Calculated properties

When KAg [P4/mmm] is calculated with DFT (PBE), the unit cell volume (2 atoms) is 70.41 Å³.
We ran DFT (r2SCAN) on Sr5AgIn4 [P4/mmm] and found that its volume of the conventional unit cell (10 atoms) is 327.0 Å³ and its volume per atom is 32.70 Å³.
When Mo2BGe [P63/mmc, hexagonal] is calculated with DFT (PBEsol), the unit cell volume is 106.4 Å³ and the number of formula units Z is 2.
When wurtzite InN [P63mc] is calculated with WC, the unit cell volume is 61.86 Å³ and the number of formula units Z is 2.
We ran DFT (r2SCAN) on GdGaO3 [Pnma, orthorhombic] and found that its conventional cell volume (20 atoms) is 224.4 Å³ and its volume per atom is 11.22 Å³.
When Mg2SnO4 [Pbam, orthorhombic] is calculated with DFT (PBEsol), the unit cell volume (Z = 2) is 156.2 Å³.
When AlInSi2S6 [Cm] is calculated with rVV10, the conventional cell volume is 431.9 Å³, the number of atoms in the cell is 20 and the volume per atom is 21.59 Å³.
When GaScInN3 [P2/m, monoclinic] is calculated with DFT (PBEsol), the unit cell volume is 133.7 Å³, the number of atoms in the cell is 12 and the volume per atom is 11.14 Å³.
We ran r2SCAN+rVV10 on NaMg4Ag3Sb4 [P-43m, cubic] and found that its volume of the conventional unit cell (Z = 1) is 274.1 Å³ and its volume per atom is 22.84 Å³.
When orthorhombic PbBr2 is calculated with rev-vdW-DF2, the unit-cell volume is 367.1 Å³ and the number of formula units Z is 4.
When LiCaAlF6 [P-31c, trigonal] is calculated with r2SCANh, the unit cell volume (18 atoms) is 207.0 Å³ and the volume per atom is 11.50 Å³.
When ZnNi5 [P-62m, hexagonal] is calculated with MACE-MPA-0 (machine-learned potential), the cell volume V (6 atoms) is 67.77 Å³.
We ran DFT (r2SCAN) on Pt2InPb2 [P63/mmc] and found that its volume of the conventional unit cell (10 atoms) is 233.7 Å³ and its volume per atom is 23.37 Å³.
When LiI [P63mc] is calculated with BLYP, the unit cell volume (4 atoms) is 141.5 Å³.
When MgS2O7 [C2, monoclinic] is calculated with hybrid DFT (HSE06), the unit cell volume (20 atoms) is 279.0 Å³.
When ScGa6Al [P4/mmm, tetragonal] is calculated with DFT (r2SCAN), the cell volume V is 136.8 Å³ and the number of formula units Z is 1.
When Ti4SnGeN2 [P-6m2, hexagonal] is calculated with DFT (r2SCAN), the cell volume V (8 atoms) is 108.2 Å³.
When Y3Fe4Ni2Ge3Si3 [Imm2, orthorhombic] is calculated with DFT (r2SCAN), the cell volume is 476.1 Å³ and the number of atoms in the cell is 30.
We ran MACE-MPA-0+D3(BJ) (machine-learned potential) on In3Ga3P2Sb4 [C222] and found that its conventional cell volume is 682.8 Å³, its number of atoms in the cell is 24 and its volume per atom is 28.45 Å³.
When CaMg2N2 [P-3m1] is calculated with DFT (r2SCAN), the volume of the conventional unit cell is 65.39 Å³, the number of formula units Z is 1 and the volume per atom is 13.08 Å³.
We ran hybrid DFT (HSE06) on Mn4FeCr3F20 [P-1, triclinic] and found that its unit cell volume (Z = 1) is 367.6 Å³ and its volume per atom is 13.13 Å³.
When zinc-blende CdSe is calculated with Stillinger-Weber (force field), the unit cell volume is 221.4 Å³ and the number of atoms in the cell is 8.
We ran DFT (PBE) on Si6SnGe5 [P31m, trigonal] and found that its unit-cell volume (Z = 1) is 276.2 Å³ and its volume per atom is 23.01 Å³.
When Zr2Al3Ga [Fmmm] is calculated with MACE-MPA-0 (machine-learned potential), the unit cell volume is 845.3 Å³, the number of formula units Z is 8 and the volume per atom is 17.61 Å³.